Computed values

r²SCAN-L run on YZn2AlGa in P2221 (remark: doubtful: it includes the strain energy of another functional's geometry) finished: formation energy = -0.4 eV per atom
MS1 run on ordered TlOCl₀.₅Br₀.₅ in No. 25, free-standing 2D crystal, 1 ML (remark: doubtful: it includes the strain energy of another functional's geometry) finished: formation energy = -0.6 eV per atom
r²SCAN run on Ca₂ScAlSe₅ in No. 36 finished: formation energy = -1.8 eV per atom
r²SCAN run on CaHfCu₂ in No. 123 finished: formation energy = -0.1 eV per atom
GGA-PBEsol run on CoAg₂Sn₄ in No. 12 finished: formation energy = -0.1 eV per atom
r²SCAN+U run on NaCa₂Mn₂(AsO₄)₃ in No. 142 finished: formation energy = -2.2 eV per atom
r²SCAN+rVV10 run on Ba₄GeP₄ in No. 218 finished: formation energy = -1.2 eV per atom
r²SCAN run on BeZnGe₂Sb₄ in No. 121 finished: formation energy = 0.0 eV per atom